First-principles data

| Compound | Space group | System | Theory | Remark | Result |
|---|---|---|---|---|---|
| wurtzite GaN | P63mc | F on N's site next to F on N's site | hybrid DFT (HSE06) | - | metastable (0/+) level relative to the valence band maximum 2.35 eV; metastable (0/+) level's depth below the conduction band minimum 0.85 eV |
| low quartz (silica) | - | S_O-Kᵢ pair | DFT (r2SCAN) | S_O–K_i(+1) is lower with its parts further apart; the host may rearrange around S_O–K_i(0) | metastable (0/+) level relative to the valence band maximum 6.15 eV |
| beta-silicon nitride | P6₃/m, #176 | C_Si-Oᵢ pair | DFT (r2SCAN) | C_Si–O_i(-4) can rearrange into a lower defect; some electrons of C_Si–O_i(-4) may be the host's own; C_Si–O_i(-4) may not be converged; C_Si–O_i can rearrange into a lower defect | metastable (4−/3−) level relative to the valence band maximum 4.24 eV |
| hexagonal La2O3 | P-3m1 | C on O's site | DFT (r2SCAN) | - | metastable (0/+) level relative to the valence band maximum 2.09 eV |
| monoclinic hafnium oxide | P2₁/c, #14 | Mg_Hf-W_Hf pair | DFT (r2SCAN) | - | metastable (0/+) level relative to the valence band maximum -0.03 eV |
| α-Al2O3 | R-3c | Si on Al's site next to interstitial O | hybrid DFT (HSE06) | - | metastable (0/+) level relative to the valence band maximum 4.36 eV; metastable (0/+) level's depth below the conduction band minimum 3.74 eV; metastable (−/0) level relative to the valence band maximum 3.49 eV; metastable (−/0) level's depth below the conduction band minimum 4.62 eV; metastable (2−/−) level relative to the valence band maximum 7.37 eV; metastable (2−/−) level's depth below the conduction band minimum 0.74 eV |
| aluminum nitride | - | Ge_Al-Y_Al pair | DFT (r2SCAN) | the host may rearrange around Ge_Al–Y_Al(-1) | metastable (−/0) level relative to the valence band maximum 3.79 eV |
| ordered Hf₀.₅Zr₀.₅O₂ | Pc, #7 | Si_Hf-V_O pair, an ordered alloy | hybrid DFT (HSE06) | - | metastable (+/2+) level relative to the valence band maximum 4.19 eV; metastable (+/2+) level's depth below the conduction band minimum 1.39 eV; metastable (0/+) level relative to the valence band maximum 4.07 eV; metastable (0/+) level's depth below the conduction band minimum 1.51 eV |